{"compound": "CrMnFeSb", "space_group": "F-43m", "method": "r2SCAN", "calculated band gap with SOC [eV]": 0.00}
{"compound": "C15H7NO3S", "space_group": "P-1, no. 2", "method": "r2SCAN+rVV10", "magnitude of the S quadrupole coupling constant [MHz]": 29.4, "frequency of the uppermost S NQR line [MHz]": 16.4}
{"compound": "Ca2IrP2", "space_group": "C2/m, no. 12", "method": "r2SCAN", "stiffness matrix element C44 [GPa]": 44.2, "stiffness matrix element C55 [GPa]": 51.1, "stiffness matrix element C66 [GPa]": 38.8, "stiffness matrix element C15 [GPa]": -20.5, "stiffness matrix element C25 [GPa]": -1.2, "stiffness matrix element C35 [GPa]": -11.2}
{"compound": "BaRh", "space_group": "Cmcm, no. 63", "method": "r2SCAN", "L*": 75, "a* value": 1, "color parameter b*": -1, "CIE 1976 a,b chroma": 1}
{"compound": "TiTaFePt", "space_group": "F-43m, no. 216", "method": "PBEsol", "magnetic moment per atom [μB per atom]": 0.30}
{"compound": "Y3NiPt2Pb3", "space_group": "P-62m, no. 189", "method": "r2SCAN", "real part ε_1 of the complex permittivity for 633 nm light": 3.8, "ε″(633 nm)": 21}
{"compound": "Ta6MoMn5", "space_group": "Cmmm", "method": "r2SCAN", "ε_2^inter(0.5 eV)": 17, "ε_2^inter(0.75 eV)": 14, "ε_2^inter(1 eV)": 13, "ε_2^inter(1.25 eV)": 18, "ε_2^inter(1.5 eV)": 28, "ε_2^inter(2 eV)": 36}
{"compound": "YAB (YAl3(BO3)4)", "space_group": "R32", "system": "O vacancy, site 18f at 0.03 0.82 0.19, in the growth that favours it most", "method": "r2SCAN with HSE06 band edges", "remark": "further charges may be stable", "E_form (E_F at midgap) [eV]": 1.80}
{"compound": "CaAg2GeS4", "space_group": "I222, no. 23", "system": "-0.75% [100] uniaxial strain", "method": "PBEsol", "volume per atom [Å³/atom]": 21.0}
{"compound": "Cs4Pb3Cl10", "space_group": "I4/mmm, no. 139", "method": "r2SCAN shifted to the HSE06 gap + spin-orbit coupling", "refractive index for 589 nm light polarised normal to the c axis": 2.05, "refractive index along the c axis at 589 nm": 2.01}
{"compound": "CaZn2", "space_group": "P63/mmc, no. 194", "method": "r2SCAN with the coupling to phonons", "linear specific heat coefficient at the r2SCAN level [mJ/(mol K²)]": 4.05}
{"compound": "Ca2CuF6", "space_group": "Cmce", "method": "r2SCAN", "copper site moment [Bohr magnetons]": 0.77}
{"compound": "Ti2Ir", "space_group": "Fd-3m, no. 227", "method": "SevenNet-l3i5 (machine-learned potential)", "formation enthalpy [eV per atom]": -0.66}
{"compound": "Sr3CoTaO7", "space_group": "Aea2, no. 41", "method": "r2SCAN+U shifted to the HSE06 gap", "calculated excess of the optical onset over the energy gap [eV]": 0.54, "direct optical absorption onset E_onset at 10 μm⁻¹ [eV]": 3.79, "α_direct at λ = 589 nm [per μm]": 0.00, "η_max of an ideal 0.5 μm thick solar cell (direct transitions only) [%]": 3.4}
{"compound": "alpha-B", "space_group": "R-3m, no. 166", "method": "r2SCAN + spin-orbit coupling", "undoped Seebeck coefficient at 900 K [uV/K]": 444}
{"compound": "Cd4BeTe5", "space_group": "I-4", "method": "r2SCAN+rVV10", "lattice thermal conductivity κ_a at 300 K from r2SCAN BTE calculations [W m⁻¹ K⁻¹]": 3.80, "lattice thermal cond. κ_latt ∥ b (T = 300 K, r2SCAN, Boltzmann eq.) [W m⁻¹ K⁻¹]": 3.80, "lattice thermal conductivity along [001] at 300 K obtained by solving the BTE with r2SCAN force constants [W m⁻¹ K⁻¹]": 3.26, "Λ_50 at 300 K (phonon BTE, r2SCAN) [nm]": 175.3, "κ_L (avg., isotopically pure, 300 K, r2SCAN-BTE) [W m⁻¹ K⁻¹]": 3.65, "proportion of heat-carrying phonon scattering due to four-phonon interactions in an r2SCAN BTE calculation at 300 K [%]": 18.0}
{"compound": "monoclinic As2Se3", "space_group": "P21/c", "system": "interstitial As", "method": "DD-RSH-CAM", "remark": "further charges may be stable", "(2+/3+) charge transition level above the VBM [eV]": 0.45, "(2+/3+) charge transition level below the CBM [eV]": 1.80, "(1+/2+) charge transition level above the VBM [eV]": 0.54, "(1+/2+) charge transition level below the CBM [eV]": 1.70}
{"compound": "Cu3Sn(001) (Pmmn) grown on AlGaAs2(001) (P-4m2) [zincblende (100)]", "method": "r2SCAN+rVV10", "shortest interfacial contact distance [Å]": 2.40, "interface dipole potential [eV]": -0.05}
{"compound": "C2H3AgN6O2", "space_group": "P21/c, no. 14", "method": "r2SCAN+rVV10", "Bader volume averaged over Ag sites [Å3]": 18.0, "Bader volume averaged over C sites [Å3]": 6.9, "Bader volume averaged over O sites [Å3]": 12.8, "Bader volume averaged over N sites [Å3]": 10.3, "Bader volume averaged over H sites [Å3]": 5.5}
{"compound": "CaZn12", "space_group": "I4/mmm, no. 139", "method": "r2SCAN", "shortest Zn–Zn distance [Å]": 2.55, "nearest-neighbour bond length d(Ca–Zn) [Å]": 3.14}
{"compound": "Fe2PtAl3", "space_group": "P4/mmm, no. 123", "method": "r2SCAN", "theoretical density [g/cm³]": 8.31}
{"compound": "Ti3TaN4", "space_group": "Pm-3m", "method": "r2SCAN", "average linear thermal expansivity at T = 300 K [×10⁻⁶ K⁻¹]": 7.5, "mean α_L (300–1000 K) [×10⁻⁶ K⁻¹]": 8.9, "mean linear CTE at 300 K (full QHA) [×10⁻⁶ K⁻¹]": 7.8, "electronic thermal expansion coefficient α_el [×10⁻⁶ K⁻¹]": 0.1, "thermodynamic Gruneisen parameter (300 K)": 2.09, "(∂P/∂T)_V at 300 K [MPa/K]": 6.8}
{"compound": "LiZrNiIn", "space_group": "P4222", "method": "PBEsol", "calculated VBM–CBM gap [eV]": 0.00}
{"compound": "perovskite TmVO3", "method": "r2SCAN", "volume per atom [Å³/atom]": 10.9}
{"compound": "TlAgF4", "space_group": "Cmmm, no. 65", "method": "r2SCAN", "CBM effective mass [m0]": 0.56}
{"compound": "Sc4IrAu2", "space_group": "R-3m, no. 166", "method": "r2SCAN", "volume per atom [Å³/atom]": 20.4}
{"compound": "Rb2Th2S5", "space_group": "Cmce", "system": "at 300 K", "method": "r2SCAN+rVV10", "a-axis κ_ph within one 100 nm crystallite [W m⁻¹ K⁻¹]": 0.65, "b-axis κ_ph within one 100 nm crystallite [W m⁻¹ K⁻¹]": 1.5, "single-grain lattice thermal conductivity κ_l (c axis, 100 nm grain) [W m⁻¹ K⁻¹]": 1.6}
{"compound": "Ga2AlVO6", "space_group": "C2/c, no. 15", "system": "(110) facet, terminated by O over V, from the bulk band edges", "method": "HSE06", "surface EA [eV]": 3.31}
{"compound": "CaSnO3(01-12) (R-3)/Pr2O2S(01-11) (P-3m1)", "method": "r2SCAN+rVV10 with HSE06 band edges", "remark": "4f levels left out", "E_v(CaSnO3) - E_v(Pr2O2S) [eV]": -1.39, "E_c(CaSnO3) - E_c(Pr2O2S) [eV]": -0.465}
{"compound": "Ca2PtRhO6", "space_group": "C2/m, no. 12", "system": "300 K", "method": "r2SCAN", "median free path of the heat carriers [nm]": 38, "κ-weighted median phonon speed [km s⁻¹]": 3.3, "median τ of heat-carrying phonons [ps]": 12}
{"compound": "GaTe", "space_group": "R3m", "system": "electrons", "method": "HSE06 + spin-orbit coupling", "highest power factor normalised by the relaxation time at 300 K [×10¹⁰ W/(m K² s)]": 7.7, "highest power factor normalised by the relaxation time at 600 K [×10¹⁰ W/(m K² s)]": 24, "highest power factor normalised by the relaxation time at 900 K [×10¹⁰ W/(m K² s)]": 49}
{"compound": "LiBa2AlS4", "space_group": "P21/m, no. 11", "system": "free carriers (electrons)", "method": "HSE06 + spin-orbit coupling", "Seebeck coefficient S at T = 300 K and doping concentration 1e+18 cm⁻³ [uV/K]": -408, "Seebeck coefficient S at T = 300 K and doping concentration 1e+19 cm⁻³ [uV/K]": -217, "Seebeck coefficient S at T = 300 K and doping concentration 1e+20 cm⁻³ [uV/K]": -71}